Simulation summary

compound & space group & system & method & result \\
\hline
Ni(IO₃)₂·2H₂O & Pbca & - & r2SCAN+rVV10 & quadrupole coupling size (I) 877 MHz; highest NQR line (I) 263 MHz \\
KCdCl3 & Pnma & (001) surface, ending in Cl over Cd & r2SCAN+rVV10 & surface energy 0.4 J/m2 \\
Zr₄GeP₂ & Cmcm & - & r²SCAN & mean Bader charge (Zr) 1.43 e; mean Bader charge (Ge) -1.81 e; mean Bader charge (P) -1.95 e \\
CsNaTe(100) surface & P4/nmm & 13.1 Å slab & r²SCAN & surface ionization energy 3.9 eV \\
NaScAs2O7 & C2 & -1% biaxial strain in the (001) plane & MN15-L & calculated band gap 4.9 eV \\
In₂AlAs₃(110) surface & C222₁ & 16.9 Å slab & GGA-PBEsol & surface ionization energy 4.7 eV \\
Ta₄AuC₂Sb & P6̄m2 & - & PET-MAD-S 1.6 (machine-learned potential) & elastic constant C44 59.70 GPa; Poisson's ratio (Hill average) 0.348; longitudinal speed of sound in a polycrystal 4.351 km/s; transverse speed of sound in a polycrystal 2.101 km/s; elastic Debye temperature 284.1 K \\
CoFeAlO₄ & P4₁ & - & r2SCAN+U & site moments (Co) 2.63 μB; site moments (Fe) 4.00 μB \\
Y₃SiO & Pnma & - & r²SCAN & log moment slope with log volume 0.59; hydrostatic bulk modulus 87.8 GPa \\
HfZr₃O(022̄1) surface & R3̄ & - & r²SCAN & surface energy 2.0 J/m2 \\
CsVS3 & C2221 & - & HSE & electron effective mass 0.34 m_e \\
AcInTeSe & I4̄m2 & - & rev-vdW-DF2 & magnetic moment 0.0 μB/atom \\